compound, symmetry, theory, remark, ΔE vs. P-1 order [meV per atom]
monoclinic Hf4Mn2Fe3Co3, C2/m, HSE06, doubtful: it includes the strain energy of another functional's geometry, 2.176